Computed values

Sn4Ga2Mn6Tm (P6/mmm, no. 191)
functional: DFT-r2SCAN
remark: 4f moments left out
largest atomic magnetic moment: 3.55 μB
magnetisation μ0M: 0.00 T
magnitude of the spin polarisation of the Fermi-level density of states: 0.00 %
energy of the lowest non-ferromagnetic order relative to the ferromagnetic state: -4 meV per magnetic atom

WNbB2 (Pmc21, no. 26)
functional: DFT-r2SCAN
Nb 4d orbital occupancy per atom: 4.2
barycentre of the filled part of the Nb 4d band referenced to the Fermi energy: -3.84 eV
W 5d orbital occupancy per atom: 4.8
barycentre of the filled part of the W 5d band referenced to the Fermi energy: -3.87 eV
B 2p orbital occupancy per atom: 2.5
barycentre of the filled part of the B 2p band referenced to the Fermi energy: -5.34 eV

Ge22Te78 glass
functional: r2SCAN+rVV10
remark: a learned potential made the glass
isochoric specific heat capacity from harmonic phonons at 100 K: 0.175 J/(g K)
isochoric specific heat capacity from harmonic phonons at 150 K: 0.195 J/(g K)
isochoric specific heat capacity from harmonic phonons at 200 K: 0.203 J/(g K)
isochoric specific heat capacity from harmonic phonons at 250 K: 0.208 J/(g K)
isochoric specific heat capacity from harmonic phonons at 300 K: 0.210 J/(g K)
isochoric specific heat capacity from harmonic phonons at 400 K: 0.213 J/(g K)

AsTeS3 (P21/c, no. 14)
functional: r2SCAN shifted to the HSE06 gap+SOC
calculated absorption threshold measured from the band-gap energy: 0.00 eV
direct optical absorption onset E_onset at 10 μm⁻¹: 0.93 eV
direct absorption coefficient at 589 nm: 16 per μm
theoretical maximum power conversion efficiency of a 0.5 μm thick solar cell from direct absorption: 11.3 %

V2PdC (P63/mmc)
functional: DFT-r2SCAN
remark: metallic, and in good metals electrons carry most of the heat
B/G: 2.25
speed of sound (longitudinal): 6.74 km s⁻¹
speed of sound (transverse waves): 3.56 km s⁻¹
mean sound velocity vm: 3.98 km s⁻¹
Debye temperature (ΘD): 522 K
lower limit of lattice thermal conductivity: 1.5 W/m-K

Pb6As2PI3 (C2/m, no. 12)
functional: r2SCAN+rVV10
Drude plasma frequency: 0.66 eV
root-mean-square Fermi velocity: 4.22 ×10⁵ m/s
figure of merit ρ0λ: 510 ×10⁻¹⁶ Ω m²
ħω_p,min: 0.51 eV
largest principal value of ωp: 0.72 eV
product of resistivity and electron mean free path along the most favourable axis: 441 ×10⁻¹⁶ Ω m²

cubic double perovskite WCdSr2O6
functional: DFT-HSE06
calculated direct band gap: 4.65 eV
calculated band-gap energy (incl. SOC): 4.37 eV
calculated Eg^dir (with SOC): 4.45 eV

BeSiSb2 (I-42d), (110) surface
functional: r2SCAN+rVV10
surface energy γ: 1.0 J/m2

CoRuSc2 (Fm-3m, no. 225)
functional: DFT-r2SCAN
electron-phonon coupling constant λ: 0.173
electronic MFP λe (T = 300 K): 19.50 nm

InIr2Sc (P4/mmm, no. 123), Pd_Ir center, 1 of 16 replaced
functional: DFT-HSE06
substitution energy: -0.2 eV

Cu2F5 (C2/c, no. 15)
functional: DFT-r2SCAN
B/G: 1.87
speed of sound (longitudinal): 5.03 km s⁻¹
speed of sound (transverse waves): 2.81 km s⁻¹
mean sound velocity vm: 3.13 km s⁻¹
Debye temperature (ΘD): 418 K
lower limit of lattice thermal conductivity: 1.2 W/m-K

InNi6La12 (Im-3, no. 204)
functional: DFT-r2SCAN
number of interstitial electrons per formula unit: 0.51

Zn4NaAs3 (R-3m, no. 166)
functional: DFT-r2SCAN
CBM effective mass: 0.26 m_0

50.4Al2O3–49.6BaO glass (mol%)
functional: r2SCAN+rVV10
remark: a learned potential made the glass; this method failed its lab check; its conductivities tend to be low
thermal conductivity (Allen-Feldman, 100 K): 0.343 W/m-K
thermal conductivity (Allen-Feldman, 150 K): 0.477 W/m-K
thermal conductivity (Allen-Feldman, 200 K): 0.572 W/m-K
thermal conductivity (Allen-Feldman, 250 K): 0.640 W/m-K
thermal conductivity (Allen-Feldman, 400 K): 0.753 W/m-K
thermal conductivity (Allen-Feldman, 500 K): 0.789 W/m-K

AuAl (P-3m1, no. 164), superlattice period 4 + 4
functional: WC
remark: doubtful
N(E) within ~0.4 eV of EF: 0.318 states/eV per atom

CoCu6O8 (Fm-3m, no. 225)
functional: r2SCAN+U
Re εr at 633 nm wavelength: 4.2
imaginary permittivity ε″ at 633 nm: 2.0

Sr2PbUS6 (R3)
functional: r2SCAN+rVV10
mean atomic volume: 28 Å³ per atom

phoenicochroite (basic lead chromate)
functional: DFT-r2SCAN
average self-force constant of Pb: 109 N/m
average self-force constant of Cr: 964 N/m
average self-force constant of O: 216 N/m

Ag4Pd2Ba3 (C2/m, no. 12)
functional: DFT-r2SCAN
Re εr at 633 nm wavelength: -0.62
imaginary permittivity ε″ at 633 nm: 12

zinc sulfide (P63mc, no. 186)
functional: DFT-r2SCAN
frequency of the strongest Raman-active phonon: 274 cm-1
percentage contribution of the strongest mode to the total integrated Raman intensity: 40
differential Raman cross section per unit volume of the strongest line: 15 ×10⁻⁹ per cm per sr
total Raman scattering efficiency: 36 ×10⁻⁹ per cm per sr
average electronic dielectric constant: 5.43
lab value: ZnS (sphalerite, F-43m): electronic permittivity = 5.2

NpNaK2O4 (P2/m, no. 10)
functional: DFT-r2SCAN
CBM effective mass: 10.00 m_0

WLi5Br8 (Cmmm, no. 65)
functional: r2SCAN+U
shortest W–Br bond length: 2.63 angstrom
shortest Li–Br bond length: 2.65 angstrom

maldonite (BiAu2)
functional: DFT-r2SCAN
intraband plasma frequency Ωp: 4.4 eV
square root of the mean-square Fermi velocity: 0.87 ×10⁶ m/s
electron–phonon coupling-weighted log-average phonon energy ħω_log: 3.7 meV
λ-weighted rms phonon frequency √⟨ω²⟩: 4.8 meV
product λ⟨ω²⟩ of electron-phonon coupling strength and mean-square phonon energy: 25 meV²
phonon energy at which the cumulative electron-phonon coupling λ(ω) reaches half its total: 3.4 meV

Ga2MnAc3O9 (C2/m, no. 12)
functional: r2SCAN+U
magnitude of the Mn spin magnetic moment with spin-orbit coupling: 3.32 μB
total ms (with SOC): 4.00 μB per formula unit